We ran DFT-r2SCAN on Ir2 Ni6 Si3 Ti1 [#6] and found that its conventional cell volume is 141.5 Å³ and its number of formula units Z is 1.
When S4 Se4 Sn3 Ti1 [#12] is calculated with PET-OMat-S (machine-learned potential), the unit cell volume (Z = 2) is 604.3 Å³.
We ran GFN1-xTB (tight binding) on Pb5 Se6 Sn1 [#10] and found that its unit cell volume (Z = 1) is 303.8 Å³.
When CuCdCl4·4H2O [#2] is calculated with r2SCAN+rVV10, the cell volume V (18 atoms) is 220.7 Å³.
We ran DFT-PBEsol on H1 Zr1 [#129] and found that its unit cell volume (Z = 2) is 51.20 Å³.
We ran DFT-PBEsol on As2 Ba1 Cd1 Sr1 [#156] and found that its cell volume is 149.3 Å³ and its number of formula units Z is 1.
We ran r2SCAN+rVV10 on Ag1 Sb1 Sr2 [#225] and found that its cell volume is 490.1 Å³, its number of atoms in the cell is 16 and its volume per atom is 30.63 Å³.
We ran LAK on As1 Bi2 S2 [#12] and found that its cell volume V (20 atoms) is 574.5 Å³.
We ran SevenNet-0 (machine-learned potential) on Dy1 Ge1 Mn2 Si1 [#107] and found that its unit-cell volume is 162.3 Å³ and its number of formula units Z is 2.
We ran DFT (LDA) on Al2 Li1 Pt1 [#225] and found that its volume of the conventional unit cell (16 atoms) is 216.3 Å³ and its volume per atom is 13.52 Å³.
When Mn1 Na1 S3 Yb1 [#11] is calculated with DFT-r2SCAN, the unit-cell volume (Z = 2) is 250.4 Å³.
We ran DFT-r2SCAN on Al1 As1 Ga1 P1 [#160] and found that its volume of the conventional unit cell (hexagonal axes) is 259.1 Å³ and its number of formula units Z is 3.
We ran GFN1-xTB (tight binding) on 18H-SiC and found that its unit-cell volume is 406.5 Å³ and its number of atoms in the cell is 36.
We ran mBEEF on Al1 Ga2 In1 [#166] and found that its conventional cell volume (hexagonal axes) is 235.3 Å³ and its number of formula units Z is 3.
We ran DFT-PBEsol on NiAl2 [I4/mmm] and found that its conventional cell volume (Z = 2) is 78.80 Å³ and its volume per atom is 13.13 Å³.
We ran DFT-PBE on H6 O1 Si2 [#44] and found that its conventional cell volume (Z = 2) is 358.9 Å³.
When Ag2 Se2 Sn1 Te1 [#36] is calculated with r2SCAN+rVV10, the cell volume (24 atoms) is 701.5 Å³ and the volume per atom is 29.23 Å³.
We ran MS2 on Al1 O3 Y1 [#62] and found that its volume of the conventional unit cell is 202.6 Å³, its number of formula units Z is 4 and its volume per atom is 10.13 Å³.
We ran DFT-r2SCAN on In3 K1 Mg1 [#119] and found that its volume of the conventional unit cell is 291.9 Å³ and its number of formula units Z is 2.
We ran DFT-PBEsol on Al1 Bi2 Ga1 [#156] and found that its unit cell volume is 127.4 Å³ and its number of formula units Z is 1.
When Pd1 Zn8 [#139] is calculated with MACE-MPA-0 (machine-learned potential), the cell volume (18 atoms) is 262.7 Å³.
We ran DFT-r2SCAN on PbNb2O6 [P-31c] and found that its unit cell volume (18 atoms) is 262.1 Å³ and its volume per atom is 14.56 Å³.
We ran PET-OMAD-S (machine-learned potential) on Lu5 O12 Sc1 W1 [#1] and found that its cell volume V is 239.6 Å³ and its number of atoms in the cell is 19.
We ran SevenNet-l3i5+D3(BJ) (machine-learned potential) on Ag1 Hg1 P1 Te4 [#7] and found that its volume of the conventional unit cell (Z = 2) is 410.8 Å³.